Q: What does PBE+U give for Eu6 Pd6 Si17 (I$\bar{4}$2m)?
A: The volume of the unit cell (Z = 2) is 1163 Å³.

Task: estimate the r²SCAN+rVV10 result for As2 Ge2 Te5 (Cm).
Answer: volume of the conventional unit cell (18 atoms) 496.1 Å³

Q: What does DFT (PBEsol) give for Hf2TaC3 (Immm)?
A: The unit-cell volume (12 atoms) is 141.5 Å³.

Task: estimate the r2SCAN meta-GGA result for Fe1 Mn1 Ta6 (I4/mmm).
Answer: unit cell volume (Z = 2) 259.4 Å³

Task: estimate the CHGNet 0.3.0 (machine-learned potential) result for ThCr2Si2-type SrRh$_2$As$_2$.
Answer: unit-cell volume 201.8 Å³ and number of atoms in the cell 10

Task: estimate the r2SCAN meta-GGA result for tantalum monosulfide (P$\bar{6}$m2).
Answer: unit-cell volume (2 atoms) 30.68 Å³

Q: What does r2SCAN meta-GGA give for As2 Na1 O8 Pa1 (I$\bar{4}$)?
A: The cell volume (Z = 2) is 279.8 Å³ and the volume per atom is 11.66 Å³.

Q: What does HSE06 hybrid DFT give for Ga2 Mn3 O8 (C2/m)?
A: The cell volume (26 atoms) is 282.1 Å³ and the volume per atom is 10.85 Å³.

Q: What does r2SCAN meta-GGA give for Li2SrS2 (Pnma)?
A: The unit-cell volume is 384.6 Å³ and the number of formula units Z is 4.

Q: What does MACE-MPA-0 (machine-learned potential) give for Ge1 Ni2 Si1 (Pmm2)?
A: The unit cell volume is 49.48 Å³ and the number of formula units Z is 1.

Q: What does DFT (PBEsol) give for PbSi3 (R3m)?
A: The unit-cell volume (hexagonal axes, Z = 3) is 291.4 Å³.

Q: What does DFT (PBEsol) give for C5 Hf4 W1 (R3m)?
A: The cell volume (hexagonal axes, 30 atoms) is 442.7 Å³.

Task: estimate the AM05 result for Rh2 V1 (I4/mmm).
Answer: volume of the conventional unit cell 79.40 Å³ and number of formula units Z 2

Q: What does r2SCAN meta-GGA give for potassium metaborate (Fd$\bar{3}$m)?
A: The unit cell volume is 323.8 Å³, the number of formula units Z is 8 and the volume per atom is 10.12 Å³.

Task: estimate the HSE06 hybrid DFT result for Ca4 Mn1 O5 (R$\bar{3}$m).
Answer: volume of the unit cell (hexagonal axes, Z = 3) 394.8 Å³ and volume per atom 13.16 Å³

Q: What does r2SCAN meta-GGA give for Co1 Mn1 (P4/mmm)?
A: The unit cell volume (2 atoms) is 23.66 Å³.

Task: estimate the PET-OMat-S (machine-learned potential) result for Al2 Fe1 Mn3 Zn2 (Fmmm).
Answer: cell volume (Z = 4) 421.0 Å³

Q: What does PET-OMAD-S (machine-learned potential) give for Ba1 Si4 Sr1 (P2/m)?
A: The cell volume is 141.9 Å³, the number of formula units Z is 1 and the volume per atom is 23.66 Å³.

Q: What does SevenNet-0 (machine-learned potential) give for N5 Ti2 Zr3 (C2/m)?
A: The volume of the unit cell (20 atoms) is 226.7 Å³.

Task: estimate the SevenNet-0 (machine-learned potential) result for Fe1 Ni1 (C2/m).
Answer: conventional cell volume 45.20 Å³ and number of formula units Z 2

Q: What does DFT (PBE) give for Co1 Cu8 Ho1 Mg2 (P6$_3$/mmc)?
A: The volume of the conventional unit cell (Z = 2) is 348.5 Å³ and the volume per atom is 14.52 Å³.

Task: estimate the DFT (PBEsol) result for C1 O2 V6 (P$\bar{3}$1m).
Answer: volume of the unit cell 93.72 Å³ and number of formula units Z 1

Task: estimate the r²SCAN+rVV10 result for In3 Rh2 Ti3 (P$\bar{6}$2m).
Answer: unit cell volume (8 atoms) 139.2 Å³

Task: estimate the MACE-MPA-0 (machine-learned potential) result for Mn1 O4 Ti2 (Fd$\bar{3}$m).
Answer: cell volume V 650.9 Å³ and number of formula units Z 8

Task: estimate the PET-MAD-S 1.6 (machine-learned potential) result for Pd7 Rh2 (P$\bar{3}$1m).
Answer: unit cell volume (Z = 1) 131.3 Å³

Task: estimate the PET-OMAD-S (machine-learned potential) result for Al5 As7 B2 (R3m).
Answer: unit-cell volume (hexagonal axes, 42 atoms) 851.2 Å³

Q: What does PBE+U give for Fe1 Ga1 Mn4 O7 (P6$_3$/mmc)?
A: The cell volume is 333.3 Å³ and the number of atoms in the cell is 26.

Q: What does r²SCAN+rVV10 give for LaAuI (P-3m1)?
A: The conventional cell volume (6 atoms) is 206.2 Å³.

Q: What does HSE06 hybrid DFT give for Ag1 Ga1 Mg1 Se3 (Cm)?
A: The unit cell volume (Z = 2) is 307.0 Å³ and the volume per atom is 25.58 Å³.

Q: What does PET-OMAD-S (machine-learned potential) give for Mg2 O4 Zr1 (C2/m)?
A: The volume of the conventional unit cell is 180.2 Å³ and the number of formula units Z is 2.

Q: What does DFT-LDA give for AlPO4 (P6422)?
A: The unit cell volume is 252.2 Å³, the number of formula units Z is 3 and the volume per atom is 14.01 Å³.

Q: What does r²SCAN+U give for Li4Ni3Ti3Sn2O16 (P1)?
A: The unit cell volume is 288.1 Å³ and the number of atoms in the cell is 28.